Simulation summary

Q: What does r2SCAN+rVV10 give for monoclinic La$_{3}$SnO (No. 12)?
A: The states at the Fermi level per eV per atom of its element (La 5d) is 0.74, the states at the Fermi level per eV per atom of its element (La 4f) is 0.090, the states at the Fermi level per eV per atom of its element (Sn 5s) is 0.006, the states at the Fermi level per eV per atom of its element (Sn 5p) is 0.19 and the states at the Fermi level per eV per atom of its element (O 2p) is 0.036.